First-principles data

Task: estimate the r2SCAN+SOC result for NaICl2 (space group R-3m).
Answer: valence spin splitting 0.00 meV, valence spin splitting coefficient α 0.00 eV Å, conduction spin splitting 0.00 meV and conduction spin splitting coefficient α 0.00 eV Å

Q: What does HSE06 give for cubic AlBa2NbO6 (space group Fm-3m, #225)?
A: The formation energy is -3.03 eV per atom.